Simulation summary

Q: What does r2SCAN give for hexagonal ZrNiAl (P-62m, No. 189)?
A: The volume of the unit cell (9 atoms) is 142.6 Å³ and the volume per atom is 15.84 Å³.

Q: What does PBE+D3(BJ) give for Ru2Cl3Br3 (Pm)?
A: The unit-cell volume is 391.8 Å³ and the number of formula units Z is 2.

Q: What does MACE-MPA-0 (machine-learned potential) give for SrSnTi2O6 (P4/mmm)?
A: The volume of the unit cell is 122.7 Å³ and the number of formula units Z is 1.

Task: estimate the PET-OMat-S (machine-learned potential) result for tetragonal SnWO5 (I4mm, No. 107).
Answer: unit cell volume (Z = 2) 269.7 Å³ and volume per atom 19.26 Å³

Task: estimate the r2SCAN result for tetragonal WNi2Ag (P4/mmm, No. 123).
Answer: cell volume V 53.67 Å³ and number of atoms in the cell 4

Task: estimate the PBEsol result for orthorhombic MgHg5S6 (C222, No. 21) (remark: doubtful).
Answer: cell volume V (Z = 2) 599.7 Å³

Task: estimate the PET-OMat-S (machine-learned potential) result for rhombohedral Zr3CN (R-3, No. 148).
Answer: volume of the conventional unit cell (hexagonal axes, Z = 6) 449.3 Å³

Q: What does r2SCAN+rVV10 give for tetragonal KCdSb (P4/nmm, No. 129)?
A: The cell volume V is 188.3 Å³, the number of formula units Z is 2 and the volume per atom is 31.38 Å³.

Task: estimate the r2SCAN result for orthorhombic La2ScAg (Imm2, No. 44).
Answer: unit cell volume (8 atoms) 233.0 Å³

Q: What does r2SCAN give for HfZr2SnC4 (P3m1)?
A: The unit-cell volume is 129.9 Å³, the number of atoms in the cell is 8 and the volume per atom is 16.24 Å³.

Task: estimate the PET-OMat-S (machine-learned potential) result for orthorhombic NiAgCu12Ge2 (Imm2, No. 44).
Answer: volume of the conventional unit cell 403.2 Å³ and number of formula units Z 2

Task: estimate the PBEsol result for monoclinic In3AlSb3As (Pm, No. 6).
Answer: volume of the conventional unit cell 252.8 Å³ and number of formula units Z 1

Task: estimate the PBEsol result for tetragonal Co4AgAl5 (P4/mmm, No. 123).
Answer: volume of the conventional unit cell (Z = 1) 121.9 Å³ and volume per atom 12.19 Å³

Task: estimate the r2SCAN result for orthorhombic Ti2TaGe2 (Cmmm, No. 65).
Answer: conventional cell volume (Z = 4) 321.8 Å³

Task: estimate the PET-OMAD-S (machine-learned potential) result for Ga5N3As2 (R3m).
Answer: unit-cell volume (hexagonal axes) 460.0 Å³ and number of atoms in the cell 30

Task: estimate the PBEsol result for Ir2CoPt (R3m).
Answer: unit cell volume (hexagonal axes) 162.5 Å³, number of formula units Z 3 and volume per atom 13.54 Å³

Task: estimate the r2SCAN result for orthorhombic KClO3 (Pnma, No. 62).
Answer: volume of the unit cell 340.6 Å³, number of formula units Z 4 and volume per atom 17.03 Å³

Task: estimate the AM05 result for tetragonal AuSO4 (I-4, No. 82).
Answer: unit cell volume 163.9 Å³ and number of atoms in the cell 12

Q: What does PET-OMat-S (machine-learned potential) give for orthorhombic WVO4 (Cmmm, No. 65) (remark: doubtful: it relaxed to a cell whose proportions differ from the given one's by over 8%)?
A: The conventional cell volume (12 atoms) is 137.6 Å³.

Task: estimate the r2SCAN result for monoclinic AgCuAl2Se2Te2 (C2, No. 5).
Answer: volume of the conventional unit cell 415.2 Å³ and number of atoms in the cell 16

Task: estimate the r2SCAN result for tetragonal SrAg2GaGe (I4mm, No. 107).
Answer: unit-cell volume 215.9 Å³ and number of formula units Z 2

Task: estimate the r2SCAN result for orthorhombic Zr3O4 (Pmm2, No. 25).
Answer: unit-cell volume (14 atoms) 169.0 Å³

Q: What does PBEsol give for cubic Cs2PoI6 (Fm-3m, No. 225)?
A: The unit cell volume (36 atoms) is 1608 Å³.

Q: What does PBE+U give for cubic Gd6Tl23B (Fm-3m, No. 225)?
A: The conventional cell volume (Z = 4) is 3664 Å³.